First-principles data

monoclinic ZrReS4 [#8] / HSE06+D3(BJ) / cell volume V (12 atoms) 218.5 Å³ / volume per atom 18.21 Å³
tetragonal Pd2AuMg [#131] / r²SCAN / cell volume V 254.9 Å³ / number of atoms in the cell 16 / volume per atom 15.93 Å³
Hf3Cr2C2N3 [R3m] / GGA-PBEsol / cell volume V (hexagonal axes) 314.5 Å³ / number of atoms in the cell 30 / volume per atom 10.48 Å³
monoclinic ordered In0.25Ga0.5Al0.25Sb [#8] / r²SCAN / cell volume V (16 atoms) 488.0 Å³
triclinic RuPoBr6 [#2] / r2SCAN+rVV10 / cell volume V 2028 Å³ / number of formula units Z 8
rhombohedral NiRu [#166] / r²SCAN / cell volume V (hexagonal axes, Z = 6) 147.0 Å³
orthorhombic PdSeS [#19] / GGA-PBEsol / cell volume V (Z = 4) 238.2 Å³ / volume per atom 19.85 Å³
orthorhombic ordered Hf0.5Ti0.5O2 [#30] / vdW-DF-cx / cell volume V 134.3 Å³ / number of atoms in the cell 12